DFT results

SrCuMnGe2 (I-4m2), ε_[001] = +3%, uniaxial by DFT-PBEsol -> mean transverse normal strain -0.922 %
Hf3ZrO8 (P-42m) by DFT-PBEsol -> calculated direct gap Eg,dir 4.448 eV
BaAg2Se2 (P-3m1) by r2SCAN+rVV10 -> silver 4d occupation number per atom 9.9, barycentre of the filled part of the Ag 4d band referenced to the valence band edge Ev -3.49 eV, barium 5p occupation number per atom 6.0, barycentre of the filled part of the Ba 5p band referenced to the valence band edge Ev -12.74 eV, selenium 4p occupation number per atom 5.2, barycentre of the filled part of the Se 4p band referenced to the valence band edge Ev -2.46 eV
1L PtS2/In (101) interface by r2SCAN+rVV10 -> energy per unit area to separate the interface into unrelaxed slabs 0.566 J m-2, interlayer distance 2.827 Å, WF of the contact 3.902 eV, vacuum level shift on adding the 2D layer 1.023 eV
NaBeCrTe3 (Cmcm) by r2SCAN+rVV10 -> calculated electronic band gap Eg with SOC included 0.00 eV
NaPuTeSe (R3m) by DFT-HSE06 -> calculated Eg 1.6 eV
ZnF2 (110) [P42/mnm]/GeO2 (100) [P42/mnm] by r2SCAN+rVV10 with HSE06 band edges -> VBM of the film relative to the substrate -0.762 eV, CBM of the film relative to the substrate 1.64 eV
ZnSnO3 (11-20) [R3c] with a NbAs (001) [I41md] overlayer by r2SCAN+rVV10 -> minimum distance across the interface d_min 2.02 Å
1L ZrS3/Y (0001) interface by r2SCAN+rVV10 (remark: the sheet didn't stay whole) -> energy per unit area to separate the interface into unrelaxed slabs 6.145 J m-2, interlayer distance 1.691 Å, WF of the contact 3.330 eV, vacuum level shift on adding the 2D layer 1.354 eV
BaCaMg2Sn2 (P-3m1) by DFT-r2SCAN -> Ba-5d N(EF) per eV per Ba atom 0.24, Ca-3d N(EF) per eV per Ca atom 0.10, Sn-5s N(EF) per eV per Sn atom 0.006, Sn-5p N(EF) per eV per Sn atom 0.13
BaDy2MnO5 (Pnma) by r2SCAN+U -> mh* along b 1.9 m0, hole effective mass along c 44 m0
KUI6 (C2/m) by r2SCAN+rVV10 -> mh* along b 0.72 m0, hole effective mass at 14° from the c* axis 1.6 m0, hole effective mass at 14° from the a axis 3.0 m0